Computed values

compound, space group, functional, result, observed
In4AlP5, I-4m2, PET-OMAD-S (machine-learned potential), GH 32.50 GPa; modulus of elasticity (Hill average) 84.17 GPa; elastic modulus C11 118.7 GPa; elastic modulus C12 32.56 GPa; elastic modulus C13 54.67 GPa; elastic modulus C33 94.74 GPa, -
Ba₄SrFe₃O₁₂, "Im3̄m, cubic", DFT-HSE06, largest sphere-integrated Fe moment magnitude 3.13 μ_B; largest sphere-integrated O moment magnitude 0.17 μ_B, -
SrCaCuGe₂Si, "Fmmm, orthorhombic", DFT-r2SCAN, silicon 3p occupation number per atom 3.5; barycentre of the filled part of the Si 3p band referenced to the Fermi energy -2.77 eV, -
RuAsTe, "P2₁/c, monoclinic", DFT-HSE06, theoretical minimum direct band gap 1.91 eV; theoretical Eg (with SOC) 1.66 eV; density 8.63 g/cc; energy above the convex hull of competing phases -36 meV per atom, "density 8.58 g/cm³ (arsenopyrite type, 298 K, X-ray density)"